ZrSnO4 (space group Pc, No. 7) | DFT-r2SCAN | conventional cell volume (12 atoms): 141.9 Å³
TlRaBiTeO6 (space group F-43m, No. 216) | r²SCAN+rVV10 | conventional cell volume: 619.6 Å³ | number of formula units Z: 4
Mn4Ga4AlIn3 (space group Imm2) | MACE-MPA-0 (machine-learned potential) (remark: not the ground state) | conventional cell volume: 439.6 Å³ | number of formula units Z: 2
KNaSrSn (space group F-43m, No. 216) | DFT-r2SCAN | conventional cell volume: 532.4 Å³ | number of formula units Z: 4
Hf2Au (space group I4/mmm) | PBE+D3 | conventional cell volume (Z = 2): 120.1 Å³
WCu4 (space group R-3m) | DFT-r2SCAN | conventional cell volume (hexagonal axes): 190.6 Å³ | number of atoms in the cell: 15
Na4WO5 (space group P-1, No. 2) | DFT-r2SCAN | conventional cell volume: 237.4 Å³ | number of atoms in the cell: 20
Li2PbNpCl8 (space group P-1, No. 2) | r²SCAN+U | conventional cell volume (Z = 1): 343.3 Å³ | volume per atom: 28.61 Å³
CaTiCl5 (space group C2/c) | DFT-PBEsol | conventional cell volume (Z = 4): 719.9 Å³
TiRh (space group P4/mmm) | DFT-r2SCAN | conventional cell volume: 29.55 Å³ | number of formula units Z: 1
MgMnTc2O6 (space group R3, No. 146) | r²SCAN+U | conventional cell volume (hexagonal axes): 324.9 Å³ | number of atoms in the cell: 30
WAg8 (space group I4/mmm) | DFT-r2SCAN | conventional cell volume (18 atoms): 309.6 Å³
beta-lead(II) oxide (space group Pbcm, No. 57) | r²SCAN+rVV10 | conventional cell volume (8 atoms): 153.8 Å³
LiAc2PtO6 (space group P21/c, No. 14) | DFT-r2SCAN | conventional cell volume (Z = 2): 254.4 Å³
Pb2TiSnO6 (space group P4mm, No. 99) | DFT-PBEsol | conventional cell volume (10 atoms): 130.3 Å³ | volume per atom: 13.03 Å³
CaAuAg3 (space group I4mm, No. 107) | MACE-MPA-0 (machine-learned potential) | conventional cell volume (Z = 2): 224.3 Å³
NaLaTi2O6 (space group P4/mmm) | DFT-PBEsol | conventional cell volume (10 atoms): 115.6 Å³ | volume per atom: 11.56 Å³
La3Y3Au4Zn2 (space group I4/mmm, No. 139) | DFT-PBEsol | conventional cell volume (24 atoms): 574.0 Å³
BaNiO2 (space group P3121, No. 152) | rigid-ion Morse (force field) | conventional cell volume (Z = 3): 207.0 Å³
KClF4 (potassium tetrafluorochlorate) (space group I4/mcm, No. 140) | DFT-HSE06 | conventional cell volume: 416.6 Å³ | number of atoms in the cell: 24
cubic diamond (carbon) | r²SCAN+rVV10 | conventional cell volume (8 atoms): 45.10 Å³
Au4MnTe4 (space group I-42m) | r²SCAN+rVV10 | conventional cell volume: 485.4 Å³ | number of formula units Z: 2
LiMgCuSi2 (space group I-4m2, No. 119) | DFT-r2SCAN | conventional cell volume (10 atoms): 153.7 Å³
LiV4O4F (space group I4/m) | r²SCAN+U | conventional cell volume: 199.8 Å³ | number of formula units Z: 2